Simulation summary

According to r2SCAN+rVV10, PtSeO3 in P21/m, #11 has a volume of the conventional unit cell (10 atoms) of 145.5 Å³.

According to r2SCAN meta-GGA, the vanadium oxide V8O in P42/mnm, #136 has a volume of the conventional unit cell of 223.1 Å³ and a number of formula units Z of 2.

According to r2SCAN+rVV10, RhNbO4 in I41md has a volume of the conventional unit cell of 267.4 Å³ and a number of formula units Z of 4.

At the r2SCAN meta-GGA level, the scandium tantalum carbide ScTaC in R-3m, #166 shows a volume of the conventional unit cell (hexagonal axes) of 1099 Å³, a number of formula units Z of 24 and a volume per atom of 15.27 Å³.